Simulation summary

Crystal; Space group; Functional; Result
Ir2Rh2Os; P63/mmc, no. 194; DFT-r2SCAN; cell volume V (Z = 2) 140.0 Å³
ZnAuNb; Cmcm, no. 63; DFT-PBEsol; cell volume V (12 atoms) 198.8 Å³
CsCl-type PdCu; -; optB86b-vdW; "cell volume V 26.66 Å³; number of atoms in the cell 2; volume per atom 13.33 Å³"
SrMnPtO6; P312; DFT-r2SCAN; "cell volume V 119.8 Å³; number of atoms in the cell 9"
Ta2Al3N3O4; I-4m2, no. 119; MACE-MPA-0 (machine-learned potential); cell volume V (24 atoms) 287.1 Å³
TaO5As; Pnma, no. 62; DFT-r2SCAN; "cell volume V 441.6 Å³; number of atoms in the cell 28; volume per atom 15.77 Å³"
Zn2CaPCl3; Pm, no. 6; DFT-PBEsol; "cell volume V 168.7 Å³; number of atoms in the cell 7"
ordered Ta0.5Nb0.5As0.5P0.5; Imm2, no. 44; SevenNet-l3i5 (machine-learned potential); "cell volume V (8 atoms) 136.0 Å³; volume per atom 17.01 Å³"
zirconium nitride bromide; R-3m, no. 166; r²SCAN+rVV10; "cell volume V (hexagonal axes) 337.0 Å³; number of formula units Z 6; volume per atom 18.72 Å³"
spinel magnesium gallium oxide; -; DFT-PBEsol; "cell volume V (56 atoms) 585.4 Å³; volume per atom 10.45 Å³"
PdV3Ti2; R-3m, no. 166; DFT (LDA); cell volume V (hexagonal axes, 18 atoms) 256.1 Å³
Al2In4AgLi5Te12; I-4, no. 82; DFT-r2SCAN; "cell volume V 1556 Å³; number of atoms in the cell 48"
Al3Pd2Co; P-3m1, no. 164; DFT-r2SCAN; "cell volume V (Z = 1) 79.79 Å³; volume per atom 13.30 Å³"
VAgCs2Se4; Ibam, no. 72; r²SCAN+rVV10; "cell volume V (Z = 4) 1015 Å³; volume per atom 31.73 Å³"
Ga2AsBi; I-42d, no. 122; DFT-r2SCAN; cell volume V (16 atoms) 431.5 Å³
divanadium pentoxide; C2/c, no. 15; r²SCAN+rVV10; cell volume V (Z = 16) 1468 Å³
VTa2CN2; P3m1, no. 156; SevenNet-0 (machine-learned potential); "cell volume V 63.90 Å³; number of formula units Z 1; volume per atom 10.65 Å³"
Na6SbPTe8; Amm2; PET-OMat-S (machine-learned potential); "cell volume V (Z = 2) 1009 Å³; volume per atom 31.55 Å³"
PtBaSb; P-6m2, no. 187; TPSS; "cell volume V (3 atoms) 88.96 Å³; volume per atom 29.65 Å³"
zinc blende aluminum monophosphide; -; DFT-PBEsol; "cell volume V 163.6 Å³; number of atoms in the cell 8"
Ga3P2As; Pmn21, no. 31; PET-OMAD-S (machine-learned potential); "cell volume V 251.1 Å³; number of formula units Z 2"
dibismuth triselenide; P21/m, no. 11; DFT-r2SCAN; "cell volume V (10 atoms) 319.3 Å³; volume per atom 31.93 Å³"
Hf4ZrTi; P-6m2; DFT-PBE; "cell volume V (12 atoms) 259.6 Å³; volume per atom 21.63 Å³"
SiP; R-3c; r²SCAN+rVV10; cell volume V (hexagonal axes, 168 atoms) 3587 Å³